Calculated properties

| Crystal | Symmetry | Theory | Undoped Seebeck coefficient with scattering by density of states (600 K) [μV/K] | Undoped Seebeck coefficient with scattering by density of states (900 K) [μV/K] |
|---|---|---|---|---|
| Cd5Te4Se | P3m1 | HSE06 + SOC | -688 | -496 |